Simulation summary

(112) CaBe2Ge2-type UCo2P2 surface, Co termination above P; DFT-r2SCAN; outward relaxation of surface Co atoms relative to the slab center -0.71 Å
K2BeGeS4 [No. 5], temperature: 300; Boltzmann equation in r2SCAN; mean relative spectral width of the phonon modes at 300 K from Boltzmann transport theory at the r²SCAN level 10.62 %
strontium indium tin oxide (SrIn2SnO6) [No. 146]; DFT-r2SCAN; energy above the hull (EAH) 74 meV per atom; E_coh 4.78 eV per atom; calculated density 6.50 g/cm^3; formation energy E_f calculated with spin–orbit coupling (SOC) -2.089 eV per atom
Ca2ThSi8O20 [I422], O vacancy, site 16k at 0.05 0.25 0.37, in the growth that favours it most; r2SCAN with HSE06 band edges (remark: further charges may be stable); defect formation energy at mid-gap 1.26 eV
L12 FePd3 [Pm-3m], (311) surface, 4.6 Å film; DFT-HSE06 (remark: doubtful: the cells may be in different spin or electronic states, so their differences needn't come from the stated change); E_vac − EF 4.7 eV
La-Pd-Pt-In compound LaPdPtIn [No. 160]; DFT-r2SCAN; average volume per atom 22 Å^3/atom
4H-SiC covered by a-Al0.9B0.1O1.5; r2SCAN with hybrid band edges (remark: a learned potential made the glass); valence band offset of the semiconductor with respect to the insulator 3.036 eV
barium iridium platinum oxide (Ba2IrPtO6) [No. 225]; CHGNet 0.3.0 (machine-learned potential); average volume per atom 15 Å^3/atom
BaGa2Ge2O8 [No. 14], Vac_Ba; DD-RSH-CAM; (2−/−) charge transition level above the VBM 3.53 eV; (2−/−) charge transition level below the CBM 4.28 eV
Pm-3m LaSn3(111) on Fm-3m Na2S(111); r2SCAN+rVV10 (remark: this method failed a lab check: work of separation); work of separation 0.39 J m-2
CaAu2GaAl [P4/nmm]; DFT-r2SCAN (remark: metallic, and in good metals electrons carry most of the heat); K/μ 3.18; longitudinal sound velocity 3.78 km s⁻¹; transverse sound velocity 1.78 km s⁻¹; Debye-averaged speed of sound 2.00 km s⁻¹; ΘD 219 K; lower limit of lattice thermal conductivity 0.55 W m⁻¹ K⁻¹
scandium gallium aluminum nitride (ScGaAl2N4) [No. 65], uniaxially strained by +1.5% along [100]; DFT-r2SCAN; average volume per atom 9 Å^3/atom
Sr2Ca2MgCdP4 [No. 8], uniaxially strained by -1% along [100]; DFT-PBEsol; average volume per atom 24 Å^3/atom
rubidium palladium oxide (Rb6Pd2O5) [No. 8]; DFT-r2SCAN; energy above the hull (EAH) 123 meV per atom; E_coh 3.05 eV per atom; calculated density 4.52 g/cm^3
chromium titanium molybdenum oxide (CrTiMoO6) [No. 102], double counting: following, kelvin: 600; PBEsol+DMFT at 600 K, paramagnetic; band gap of the paramagnetic state from DMFT 0.5 eV; largest screened local moment along one axis from paramagnetic DMFT 2.90 μ_B; largest single-axis instantaneous local moment from dynamical mean-field theory 3.07 μ_B
As2SeS2 [No. 14], H_i, under the most favorable growth conditions for the defect; r2SCAN+rVV10 with HSE06 band edges; defect formation energy of the +1 charge state for EF at the valence band edge 0.08 eV; defect formation energy of the -1 charge state for EF at the valence band edge 2.77 eV